Calculations on a Cl vacancy in triclinic Au1 Cl1 O3 Se1 (P-1) (site 2i at 0.27 0.2 0.43, in equilibrium with the phases into which the crystal would decompose) with r2SCAN+rVV10 with HSE06 band edges (remark: further charges may be stable) yield a formation energy with Fermi level in mid gap of 1.33 eV.
With PET-OMat-S (machine-learned potential), we obtain for Y2O2Te (I4/mmm) (+2% biaxial strain in the (110) plane, other dimensions held) an energy relative to the unstrained cell of 9.013 meV/atom and a mean in-plane stress, positive in tension of 3.377 GPa.
Calculations on BaTe3 (P-421m) with r2SCAN+rVV10 yield an energy of formation of -1.08 eV/atom.
With r2SCAN, we obtain for orthorhombic As1 Ca2 Mg1 P1 (Cmc2₁) a lowest optical phonon at the zone centre (negative if imaginary) of 99.98 cm⁻¹, a mean lattice thermal conductivity at 300 K of 3.543 W/(m K) and a mean lattice thermal conductivity at 300 K with a single isotope of each element of 3.580 W/(m K).
With HSE06, we obtain for CsK2Cu3As2 (R-3m) a theoretical smallest direct gap of 1.986 eV.
With r2SCAN+U shifted to the HSE06 gap, we obtain for monoclinic Fe1 Na1 O8 Ti3 (Cm) a refractive index at long wavelengths of 2.20, an electronic permittivity of 4.83, a refractive index at 589 nm of 2.29, a birefringence at long wavelengths of 0.053, a birefringence at 589 nm of 0.062 and a Abbe number of 19.
With r2SCAN+rVV10, we obtain for monoclinic Hg1 I4 In2 Sn1 (C2/m) a nearest neighbours (Sn–I) of 3.15 Å and a nearest neighbours (Hg–In) of 3.24 Å.
With r2SCAN + SOC, we obtain for holes in Zn4B6O12Te (I-43m) a Seebeck coefficient at 600 K (doping 1e+18 per cm³) of 819 μV/K, a Seebeck coefficient at 600 K (doping 1e+19 per cm³) of 621 μV/K, a Seebeck coefficient at 600 K (doping 1e+20 per cm³) of 422 μV/K and a Seebeck coefficient at 600 K (doping 1e+21 per cm³) of 222 μV/K.
With r2SCAN+rVV10, we obtain for orthorhombic O1 Po1 Rb4 (Cmcm) a mean Bader basin volume (Rb) of 31.0 Å³, a mean Bader basin volume (Po) of 70.7 Å³ and a mean Bader basin volume (O) of 21.6 Å³.
With r2SCAN, we obtain for the (001) surface of RuPdAl2 (P4/mmm) (ending in Al over Ru and, on the other side, ending in Pd over Al) a mean surface energy of 2.02 J/m² and a mean tensile surface stress averaged over directions of 1.0 N/m.
With r2SCAN+U, we obtain for rhombohedral Fe3 O8 (R-3m) a net moment of 0.00 μB/atom.
Calculations on BaLa3Ni2O8 (Amm2) with r2SCAN+U yield a net moment of 0.21 μB/atom.
With r2SCAN, we obtain for tetragonal Ag1 Mn1 Pd2 (P4/mmm) a bulk modulus of 137 GPa.
Calculations on tetragonal Ga16 Ir3 La4 (P4/mmm) with r2SCAN yield a mean Bader basin volume (La) of 21.1 Å³, a mean Bader basin volume (Ir) of 23.7 Å³ and a mean Bader basin volume (Ga) of 18.3 Å³.
With r2SCAN+rVV10 shifted to the HSE06 gap, we obtain for trigonal Fr1 H3 K2 (P-3m1) a refractive index at long wavelengths of 1.70, an electronic permittivity of 2.87, a refractive index at 589 nm of 1.76, a birefringence at long wavelengths of 0.007, a birefringence at 589 nm of 0.011 and a Abbe number of 14.
With r2SCAN+U shifted to the HSE06 gap, we obtain for orthorhombic O5 Sb2 V1 (Pnma) a refractive index at 589 nm (along a) of 2.16, a refractive index at 589 nm (along b) of 2.13 and a refractive index at 589 nm (along c) of 2.16.